Simulation summary

[r2SCAN+rVV10] C4H9O3ReS (space group No. 19): formation energy = -0.44 eV atom⁻¹
[r2SCAN+rVV10] AgTa2S4 (space group P3m1): average Bader charge of Ag = 0.41 e, average Bader charge of Ta = 1.75 e, average Bader charge of S = -0.98 e
[mTASK] Ga (space group No. 63): electronic density of states near the Fermi level (within about 0.2 eV) = 0.289 states/eV per atom, average band velocity magnitude at EF = 16.33 10⁵ m/s
[r2SCAN] LaIr2Al3 (space group No. 12): per-atom electron population of the occupied La(5d) states = 2.1, DOS-weighted average of E − EF over occupied La 5d states = -2.72 eV, per-atom electron population of the occupied La(4f) states = 0.2, DOS-weighted average of E − EF over occupied La 4f states = -1.89 eV, per-atom electron population of the occupied Ir(5d) states = 8.2, DOS-weighted average of E − EF over occupied Ir 5d states = -2.84 eV
[r2SCAN+rVV10] amorphous Al89La11 oxynitride with 43% N (remark: a learned potential made the glass): ⟨Z*⟩ of Al = 2.62 e, ⟨Z*⟩ of La = 3.96 e, ⟨Z*⟩ of N = -2.40 e, ⟨Z*⟩ of O = -2.12 e
[r2SCAN with HSE06 band edges] Sc2Se2S (space group No. 12), Br on the Se site: transition level ε(0/+1) measured from the VBM = 1.52 eV, transition level ε(0/+1) measured down from the CBM = 0.01 eV
[r2SCAN] LaN (space group Pmmn): second-order elastic constant C44 = 65.1 GPa, second-order elastic constant C55 = 11.0 GPa, second-order elastic constant C66 = 75.2 GPa
[r2SCAN] Zr5Hg3 (space group I4/mcm): crystallographic density Dx = 9.97 g/cc, decomposition energy ΔEd (compound minus competing phases) = 24 meV per atom, E_coh per atom = 3.94 eV atom⁻¹, density of states at the Fermi level = 0.58 per eV per atom
[PBEsol] Ta2Nb4As3Bi3 (space group No. 8), under biaxial strain of -3% in the (100) plane: volume per atom = 19.2 Å³ per atom
[r2SCAN] CrP2 (space group No. 12): shortest P–P bond length = 2.18 angstrom, NN Cr–P separation = 2.33 angstrom
[r2SCAN] Li3In3RhO8 (space group No. 166): E_hull = 63 meV per atom, E_coh per atom = 4.38 eV atom⁻¹, crystallographic density Dx = 5.84 g/cc
[r2SCAN] MgAu12In3 (space group No. 123): interband imaginary permittivity ε″ at 0.5 eV = 54, interband imaginary permittivity ε″ at 0.75 eV = 15, interband imaginary permittivity ε″ at 1 eV = 7.8, interband imaginary permittivity ε″ at 1.25 eV = 9.4, interband imaginary permittivity ε″ at 1.5 eV = 9.7, interband imaginary permittivity ε″ at 2 eV = 9.4
[RPBE] eulytite (Bi4Si3O12): isotropic shear modulus = 42.9 GPa, isotropic Young's modulus = 94.3 GPa, Poisson's ratio (polycrystalline average) = 0.0992, single-crystal elastic constant C11 = 96.2 GPa, single-crystal elastic constant C12 = 10.7 GPa, single-crystal elastic constant C13 = 10.7 GPa
[r2SCAN+rVV10] K2AgBi (space group No. 63): shear modulus of elasticity = 9.4 GPa, elastic modulus (E) = 24.2 GPa, Poisson ratio = 0.29, crystallographic density Dx = 4.72 g/cc, K = 18.9 GPa, elastic anisotropy (universal index) = 1.7
[HSE06] VCu3 (space group Fm-3m): electronic density of states near the Fermi level (within about 0.2 eV) = 0.354 states/eV per atom, average band velocity magnitude at EF = 4.162 10⁵ m/s, VRH shear modulus G = 55.17 GPa, Young's modulus (Voigt–Reuss–Hill average) = 148.3 GPa, single-crystal elastic constant C11 = 279.7 GPa, single-crystal elastic constant C12 = 48.29 GPa
[r2SCAN+rVV10 shifted to the HSE06 gap] RbTl2PaTe4 (space group No. 10): n∞ = 2.90, high-frequency dielectric constant = 8.38, refractive index at a wavelength of 589 nm = 3.66, static electronic birefringence = 0.425, double refraction for 589 nm light = 1.035, direct absorption edge (α = 1 μm⁻¹) = 1.62 eV